Calculated properties

B4P2AsBi (Pmm2) | PET-OMAD-S (machine-learned potential) | unit cell volume: 110.5 Å³ | number of atoms in the cell: 8 | volume per atom: 13.82 Å³